Computed values

With HSE06 hybrid DFT, we obtain for IrNa$_2$O$_4$ (C2/m) (remark: another spin order may be lower) a net moment of 1.00 μB/formula unit.
Calculations on Cu$_2$MgS$_4$Sn (I$\bar{4}$2m) with r2SCAN+rVV10 yield a total spin moment of 0.00 μB per formula unit.
With DFT (PBEsol), we obtain for La$_5$Si$_4$ (P4$_1$2$_1$2) a total magnetic moment of 0.00 μB per formula unit.
With r2SCAN meta-GGA, we obtain for MgPd$_{16}$Si$_{15}$ (Cm) a magnetic moment per formula unit of 0.00 μB.
With r2SCAN meta-GGA, we obtain for ScRu3Au (Pbcm) a total magnetic moment of 0.00 μB per formula unit.
Calculations on BeFeNaO$_3$ (Cc) with r2SCAN+U yield a net moment of 0.00 μB/formula unit.
With r2SCAN meta-GGA, we obtain for Ba$_4$Ir$_3$O$_{18}$Sr$_2$Ta$_3$ (P$\bar{3}$m1) a magnetic moment of 0.00 μB per formula unit.
Calculations on S$_6$Se$_4$Ti$_4$V (P3m1) with HSE06 hybrid DFT (remark: another spin order may be lower) yield a net magnetisation per formula unit of 1.02 μ_B.
With r2SCAN+rVV10, we obtain for Ta$_2$Zr (I4/mmm) a magnetic moment of 0.00 μB per formula unit.
Calculations on EuTcH8 (P4/nnc) with r2SCAN meta-GGA yield a net moment of 6.0 μB/formula unit.
Calculations on Co$_2$Ru$_3$Si$_5$ (R$\bar{3}$m) with r2SCAN meta-GGA (remark: another spin order may be lower) yield a magnetic moment per formula unit of 2.09 μB.
Calculations on CoMnO$_3$ (R$\bar{3}$) with RPBE (remark: not the ground state) yield a net magnetic moment of 5.84 μB per formula unit.
With r2SCAN meta-GGA, we obtain for Ba$_2$MoO$_4$ (I4/mmm) a net moment per formula unit of 0.00 μB.
Calculations on Ca$_5$MgPb$_3$ (P3m1) with r2SCAN meta-GGA yield a net magnetic moment of 0.00 μB per formula unit.
Calculations on NiPt$_4$ (I4/m) with r2SCAN meta-GGA yield a net magnetisation per formula unit of 2.51 μ_B.
Calculations on C$_9$H$_3$FMn$_2$O$_6$ (C2/c) with r2SCAN+rVV10 yield a net magnetic moment of 0.00 μB per formula unit.
With r2SCAN meta-GGA, we obtain for CaPdSn (F-43m) a total magnetic moment of 0.00 μB per formula unit.
Calculations on Ba3IrO6 (C2/m) with revTPSS (remark: other calculations of this phase find no net moment) yield a magnetic moment of 3.00 μB per formula unit.
Calculations on YPt2Ni (P4/mmm) with r2SCAN meta-GGA yield a total magnetic moment of 0.50 μB/formula unit.
With r2SCAN meta-GGA, we obtain for La$_2$NiO$_6$Ru (P2$_1$/c) a net magnetic moment of 0.00 μB per formula unit.
Calculations on B$_2$Ir$_5$Sc$_2$Si (P4/mbm) with r2SCAN meta-GGA yield a magnetic moment per formula unit of 0.00 μB.
With r2SCAN+U, we obtain for Ba2Cu2P2Te2O13 (C2/c) a total magnetic moment of 0.00 μB/formula unit.
Calculations on MgZr2Ir9 (P4/mmm) with r2SCAN meta-GGA yield a total spin moment per formula unit of 0.00 μB.
With HSE06 hybrid DFT, we obtain for BaMnSn$_2$ (I4/mmm) a total spin moment of 0.27 μB/formula unit.